{"formula": "Sc2O3", "sg": "R-3c", "xc": "DFT-PBEsol", "cell volume (hexagonal axes, 30 atoms) [Å³]": 345.2}
{"formula": "SrMg2Hg", "sg": "Cmcm", "xc": "DFT (r2SCAN)", "volume of the unit cell (16 atoms) [Å³]": 446.9}
{"formula": "aluminum telluride", "sg": "Imm2", "xc": "DFT-PBEsol", "unit-cell volume (10 atoms) [Å³]": 312.8}
{"formula": "O6 Sr1 Te1 Zr1", "sg": "P312", "xc": "DFT (r2SCAN)", "cell volume [Å³]": 133.8, "number of atoms in the cell": 9, "volume per atom [Å³]": 14.87}